Computed values

At the r2SCAN level, CuFe2Ni5 [I4/mmm, #139] shows a unit cell volume of 175.7 Å³ and a number of atoms in the cell of 16.

At the PBEsol level, BiC2La6Sb [Fm-3m, #225] shows a unit cell volume of 1082 Å³ and a number of formula units Z of 4.